DFT (r2SCAN) predicts that Ba$_3$SrAg (space group #8) has a states at the Fermi level per eV per atom of its element (Ba 5d) of 0.79, a states at the Fermi level per eV per atom of its element (Sr 4d) of 0.52 and a states at the Fermi level per eV per atom of its element (Ag 4d) of 0.017.
DFT (r2SCAN) gives Ti (space group #69) a states at the Fermi level per eV per atom of its element (Ti 3d) of 0.91.
DFT (r2SCAN) predicts that Ca$_2$Ni$_7$ (space group #166) has a states at the Fermi level per eV per atom of its element (Ca 3d) of 0.14 and a states at the Fermi level per eV per atom of its element (Ni 3d) of 0.74.
DFT (r2SCAN) predicts that D019 YAl$_3$ has a states at the Fermi level per eV per atom of its element (Y 4d) of 0.54 and a states at the Fermi level per eV per atom of its element (Al 3p) of 0.22.
DFT (r2SCAN) predicts that VFe6Rh (space group P4/mmm) has a states at the Fermi level per eV per atom of its element (V 3d) of 0.51, a states at the Fermi level per eV per atom of its element (Fe 3d) of 0.28 and a states at the Fermi level per eV per atom of its element (Rh 4d) of 0.27.
DFT (r2SCAN) predicts that Ag2HfSn (space group P4/mmm) has a states at the Fermi level per eV per atom of its element (Ag 4d) of 0.056, a states at the Fermi level per eV per atom of its element (Hf 5d) of 0.92, a states at the Fermi level per eV per atom of its element (Sn 5s) of 0.007 and a states at the Fermi level per eV per atom of its element (Sn 5p) of 0.17.
DFT (r2SCAN) predicts that YSc$_2$RhIn$_3$Ge$_2$ (space group #38) has a states at the Fermi level per eV per atom of its element (Ge 4p) of 0.066.
DFT (r2SCAN) predicts that ScZn$_2$Ga$_3$ (space group #65) has a states at the Fermi level per eV per atom of its element (Sc 3d) of 0.67, a states at the Fermi level per eV per atom of its element (Zn 3d) of 0.012, a states at the Fermi level per eV per atom of its element (Ga 4s) of 0.039 and a states at the Fermi level per eV per atom of its element (Ga 4p) of 0.25.
DFT (r2SCAN) gives YMg$_4$Co (space group #51) a states at the Fermi level per eV per atom of its element (Y 4d) of 0.90 and a states at the Fermi level per eV per atom of its element (Co 3d) of 0.37.
DFT (r2SCAN) gives Mg$_2$B (space group #166) a states at the Fermi level per eV per atom of its element (B 2p) of 0.22.
DFT (r2SCAN) gives Y$_4$InC$_2$S (space group #187) a states at the Fermi level per eV per atom of its element (Y 4d) of 0.30, a states at the Fermi level per eV per atom of its element (In 5s) of 0.047, a states at the Fermi level per eV per atom of its element (In 5p) of 1.35, a states at the Fermi level per eV per atom of its element (C 2p) of 0.065 and a states at the Fermi level per eV per atom of its element (S 3p) of 0.005.
DFT (r2SCAN) gives Hf2Co2Ag (space group P4/mbm) a states at the Fermi level per eV per atom of its element (Hf 5d) of 0.86, a states at the Fermi level per eV per atom of its element (Co 3d) of 0.44 and a states at the Fermi level per eV per atom of its element (Ag 4d) of 0.056.